{"formula": "Sr-Mg-Au compound SrMg2Au", "sg": "Cmcm", "case": "(112) face", "xc": "DFT (r2SCAN)", "work function [eV]": 3.2}
{"formula": "Ni-Pt compound Ni5Pt2", "sg": "C2/m", "case": "(100) face, Ni termination above Ni and Ni", "xc": "DFT (r2SCAN)", "work function [eV]": 4.4}